crystal	space group	functional	remark	net magnetic moment [μB per formula unit]
Al₂Mn₃B	P4₁32, #213	r2SCAN	-	7.76
AuBiPb₃SeS₄	Cm, #8	rev-vdW-DF2	-	0.00
MnMg₇O₈	P4/mmm, #123	mBJ	another spin order may be lower	5.00
Bi₃Sc₄Sb	Pm3̄m, #221	r²SCAN+rVV10	-	0.00